We ran GGA-PBEsol on orthorhombic-I HfO₂ (No. 61) and found that its unit cell volume is 271.2 Å³, its number of formula units Z is 8 and its volume per atom is 11.30 Å³.
When hexagonal AgCl (No. 186) is calculated with revPBE, the conventional cell volume (Z = 2) is 118.0 Å³.
We ran r²SCAN on rhombohedral BaK₂O₇P₂ (No. 155) and found that its unit-cell volume (hexagonal axes, 36 atoms) is 631.1 Å³ and its volume per atom is 17.53 Å³.
We ran PBE+D3 on tetragonal AsGa₅P₄ (No. 82) and found that its unit cell volume is 428.9 Å³ and its number of formula units Z is 2.
When tetragonal RhTi₂ (No. 139) is calculated with mBEEF, the unit-cell volume (Z = 2) is 90.46 Å³.
We ran GGA-PBEsol on hexagonal C₂SiZr (No. 186) and found that its volume of the conventional unit cell is 105.1 Å³ and its number of formula units Z is 2.
We ran MACE-MPA-0 (machine-learned potential) on tetragonal O₄PbPt (No. 109) and found that its unit cell volume (Z = 4) is 313.5 Å³ and its volume per atom is 13.06 Å³.
We ran r²SCAN on CaFe3O4 (Pm-3m) and found that its unit cell volume (Z = 1) is 85.53 Å³.